Calculated properties

According to HSE06, Sc on Hf's site next to interstitial Li in monoclinic HfO2 (P21/c) (remark: shallow levels aren't counted) has a highest stable charge of 1 e.
At the HSE06 level, the (Al_Si–Al_Si) defect complex in 4H-silicon carbide (remark: shallow levels aren't counted) shows a highest stable charge of 0 e and a lowest stable charge of -2 e.
At the HSE06 level, the (Si_Ga–O_i) defect complex in beta-gallium oxide (C2/m) (remark: shallow levels aren't counted) shows a highest stable charge of 1 e and a lowest stable charge of -1 e.
At the HSE06 level, the (Mg_Si–H_i) defect complex in β-silicon nitride (remark: shallow levels aren't counted) shows a highest stable charge of 0 e and a lowest stable charge of -3 e.